DFT results

r²SCAN with HSE06 band edges run on strontium stannate (space group Cmcm, No. 63), V_O, on the 4c site with fractional coordinates (0, 0.93, 0.25) finished: zero phonon line (hole capture at charge +1) = 2.75 eV, mean phonon energy (hole capture at charge +1) = 43 meV, emission peak if radiative (hole capture at charge +1) = 1.74 eV
r²SCAN with HSE06 band edges run on rutile germania (space group P4₂/mnm, No. 136), N_O finished: zero phonon line (hole capture at charge -1) = 2.38 eV, relaxation energy (hole capture at charge -1) = 1.06 eV, mean phonon energy (hole capture at charge -1) = 65 meV, lower bound on the Huang Rhys factor (hole capture at charge -1) = 16.3, classical barrier to nonradiative capture (hole capture at charge -1) = 0.41 eV, emission peak if radiative (hole capture at charge -1) = 1.32 eV